DFT results

triclinic C$_{11}$H$_{17}$NO$_{3}$S in P$\bar{1}$ was studied in r²SCAN+rVV10, where its electron mass (at 7° from [1−10]) equals 15 m_e, its electron mass (at 18° from the normal to the ab plane) equals 31 m_e and its electron mass (at 18° from [110]) equals 36 m_e. Within r²SCAN, SmPdSb in P63/mmc is found to have an electrons per atom (filled shells, Sm 5d) of 2.0, a band centre from the Fermi level (filled shells, Sm 5d) of -2.97 eV, an electrons per atom (filled shells, Pd 4d) of 9.4, a band centre from the Fermi level (filled shells, Pd 4d) of -3.55 eV, an electrons per atom (filled shells, Sb 5s) of 1.5 and a band centre from the Fermi level (filled shells, Sb 5s) of -10.35 eV.